Computed values

When tetragonal Cs4TlICl4 (I4/m, tetragonal) is calculated with r2SCAN+SOC, the energy of mixing from Cs4TlCl5 and Cs4TlI5 in the I4 structure is 11.86 meV/atom.